Calculated properties

AlCo<sub>8</sub>Zr<sub>3</sub> (R3m) by r2SCAN → magnetization M 0.76 Bohr magnetons per atom
Ir<sub>7</sub>Co<sub>24</sub>HfSc<sub>16</sub> (C2/m) by r2SCAN → magnetization M 0.00 Bohr magnetons per atom
FeTeSe (P2/m) by r2SCAN → magnetization M 0.04 Bohr magnetons per atom
Sn<sub>2</sub>Ga<sub>2</sub>Mg<sub>2</sub>Ca (Immm) by r2SCAN → magnetization M 0.00 Bohr magnetons per atom
Ti4CrN4 (I4/m), +3.6% biaxial strain in the (001) plane, other dimensions held by HISS → magnetization M 0.29 Bohr magnetons per atom
Zn<sub>5</sub>Hf (F-43m) by r2SCAN → magnetization M 0.00 Bohr magnetons per atom
Na4Ce3MnS8 (R-3m) by r2SCAN → magnetization M 0.44 Bohr magnetons per atom
rutile OsO<sub>2</sub> by AM05 → magnetization M 0.00 Bohr magnetons per atom
Bi<sub>7</sub>K<sub>8</sub>SbO<sub>24</sub> (R3) by HSE06 → magnetization M 0.00 Bohr magnetons per atom
LaCrWO6 (P-31c) by r²SCAN+U → magnetization M 0.33 Bohr magnetons per atom
VRhIn<sub>2</sub>Zn<sub>2</sub>O<sub>9</sub> (Cmcm) by r2SCAN → magnetization M 0.00 Bohr magnetons per atom
NbRb<sub>2</sub>I<sub>4</sub>Br<sub>2</sub> (C2/m) by r²SCAN+rVV10 → magnetization M 0.00 Bohr magnetons per atom
Fe3N (P-6m2) by r2SCAN → magnetization M 1.70 Bohr magnetons per atom [lab value: Fe3N (ε, P6322): saturation moment per atom = 1.5 μB]
Pt<sub>3</sub>Te (I4/mmm) by r²SCAN+D4 → magnetization M 0.00 Bohr magnetons per atom
C<sub>18</sub>H<sub>20</sub>N<sub>4</sub>NiO<sub>6</sub> (P-1) by r²SCAN+rVV10 → magnetization M 0.04 Bohr magnetons per atom
Al2GeTe (I-42d) by HSE06+D3 → magnetization M 0.00 Bohr magnetons per atom
CrB<sub>2</sub>(11-20) surface (R-3m), film thickness 8.7 Å by r2SCAN → magnetization M 0.21 Bohr magnetons per atom
Hf<sub>3</sub>ScNi<sub>3</sub>TlTe<sub>8</sub> (P3m1) by r2SCAN → magnetization M 0.00 Bohr magnetons per atom
Ti4Ta3N8 (P4332) by r2SCAN → magnetization M 0.00 Bohr magnetons per atom
NiAuO<sub>5</sub>N (Pbca) by r²SCAN+rVV10 → magnetization M 0.00 Bohr magnetons per atom
MoCu<sub>2</sub>CsBr<sub>8</sub> (C2/m) by r²SCAN+U+rVV10 → magnetization M 0.08 Bohr magnetons per atom
Pb<sub>3</sub>Ca<sub>2</sub>O<sub>8</sub> (C2/m) by r2SCAN → magnetization M 0.00 Bohr magnetons per atom
Nb<sub>2</sub>TiCoO<sub>8</sub> (C2) by r²SCAN+U → magnetization M 0.00 Bohr magnetons per atom
Mn2(TeO3)Br2 (P21/m) by r²SCAN+U+rVV10 → magnetization M 0.00 Bohr magnetons per atom